We ran HSE06+BSE on potassium hexafluorobromate(V) (KBrF$_{6}$) (R$\bar{3}$) (on the lattice of KClF6) and found that its E$_{B}$ of the lowest-lying direct exciton is 2.511 eV, its spectral position of the lowest-energy bright exciton is 3.409 eV and its n at 589 nm including e–h interaction is 1.798.
When Mg4ZrTiO8 (P-1) is calculated with HSE06+BSE, the E$_{B}$ of the lowest-lying direct exciton is 1.333 eV, the spectral position of the lowest-energy bright exciton is 3.743 eV and the n at 589 nm including e–h interaction is 2.009.
When CaLa$_{2}$ZrO$_{6}$ (calcium lanthanum zirconium oxide) (R3) is calculated with HSE06+BSE (remark: doubtful), the E$_{B}$ of the lowest-lying direct exciton is 0.902 eV, the spectral position of the lowest-energy bright exciton is 5.302 eV and the n at 589 nm including e–h interaction is 2.119.
When selenium(VI) oxide (SeO$_{3}$) (Cmcm) (at 1 GPa) is calculated with HSE06+BSE, the E$_{B}$ of the lowest-lying direct exciton is 2.823 eV and the spectral position of the lowest-energy bright exciton is 2.361 eV.
When ordered Si$_{0.25}$Ge$_{0.75}$O$_{2}$ (P$\bar{4}$) is calculated with HSE06+BSE, the E$_{B}$ of the lowest-lying direct exciton is 1.337 eV, the spectral position of the lowest-energy bright exciton is 4.840 eV and the n at 589 nm including e–h interaction is 1.685.
When La$_{2}$GeMoO$_{8}$ (I$\bar{4}$) is calculated with HSE06+BSE (remark: doubtful), the E$_{B}$ of the lowest-lying direct exciton is 0.957 eV and the n at 589 nm including e–h interaction is 2.111.
When SnSi$_{4}$O$_{9}$ (C2) (at 6 GPa) is calculated with G0W0+BSE, the E$_{B}$ of the lowest-lying direct exciton is 0.713 eV, the spectral position of the lowest-energy bright exciton is 4.663 eV and the n at 589 nm including e–h interaction is 1.914.
When Li$_{7}$TaO$_{6}$ (lithium tantalum oxide) (R3) (+2.4% biaxial strain in the (0001) plane) is calculated with HSE06+BSE, the E$_{B}$ of the lowest-lying direct exciton is 1.876 eV, the spectral position of the lowest-energy bright exciton is 4.217 eV and the n at 589 nm including e–h interaction is 2.002.
We ran HSE06+BSE on K2LiInCl6 (P-3m1) and found that its E$_{B}$ of the lowest-lying direct exciton is 1.179 eV and its n at 589 nm including e–h interaction is 1.823.
We ran HSE06+BSE on Zr$_{2}$GeTiO$_{8}$ (I$\bar{4}$) and found that its E$_{B}$ of the lowest-lying direct exciton is 0.707 eV, its spectral position of the lowest-energy bright exciton is 4.465 eV and its n at 589 nm including e–h interaction is 2.315.
We ran HSE06+BSE on ZnAc$_{2}$O$_{4}$ (zinc actinium oxide) (I4/mmm) (+0.5% biaxial strain in the (001) plane) and found that its E$_{B}$ of the lowest-lying direct exciton is 0.363 eV and its n at 589 nm including e–h interaction is 2.103.
We ran HSE06+BSE on tellurium(IV) oxide (TeO$_{2}$) (C2) (+3% biaxial strain in the (100) plane, other dimensions held) and found that its E$_{B}$ of the lowest-lying direct exciton is 0.456 eV, its spectral position of the lowest-energy bright exciton is 3.958 eV and its n at 589 nm including e–h interaction is 2.357. As measured, unstrained TeO2 (phase not stated) has a refractive index of 2.279 (linear index).
We ran G0W0+BSE on NBrCl (P-1) (+2.4% biaxial strain in the (100) plane) and found that its E$_{B}$ of the lowest-lying direct exciton is 1.878 eV, its spectral position of the lowest-energy bright exciton is 4.205 eV and its n at 589 nm including e–h interaction is 1.914.
When KCsTeF$_{6}$ (P312) (+1.2% shear strain between [0001] and [11-20]) is calculated with HSE06+BSE, the E$_{B}$ of the lowest-lying direct exciton is 2.191 eV, the spectral position of the lowest-energy bright exciton is 3.227 eV, the onset energy of strong light absorption (abs. coeff. 10/μm) is 3.163 eV, the spectral reflectance at 589 nm is 5.436 % and the optical constant n at 589 nm is 1.608.
When C$_{6}$H$_{2}$B$_{2}$Cl$_{2}$S$_{4}$ (P$\bar{1}$) (at 2 GPa) is calculated with G0W0+BSE, the E$_{B}$ of the lowest-lying direct exciton is 1.019 eV, the spectral position of the lowest-energy bright exciton is 3.715 eV and the n at 589 nm including e–h interaction is 2.063.
When Rb$_{2}$PdH$_{6}$ (rubidium palladium hydride) (Fm$\bar{3}$m) (-1% biaxial strain in the (001) plane) is calculated with G0W0+BSE, the E$_{B}$ of the lowest-lying direct exciton is 1.336 eV and the n at 589 nm including e–h interaction is 1.771.